DFT results

| Compound | Space group | Theory | Result |
|---|---|---|---|
| Mg4VSbAs6 | Cm, #8 | PET-OMAD-S (machine-learned potential) | volume of the unit cell (24 atoms) 624.7 Å³; volume per atom 26.03 Å³ |
| Mg3Zn3S2Se2Te2 | P1, #1 | DFT-PBEsol | unit cell volume 298.5 Å³; number of formula units Z 1; volume per atom 24.88 Å³ |